Calculated properties

At the MS2 level, Nb<sub>2</sub>CAs MAX phase shows a cell volume V of 113.3 Å³, a number of atoms in the cell of 8 and a volume per atom of 14.16 Å³.

At the PBE level, Sc<sub>2</sub>GeSiO<sub>7</sub> [Cm, no. 8] shows a cell volume V of 271.1 Å³ and a number of formula units Z of 2.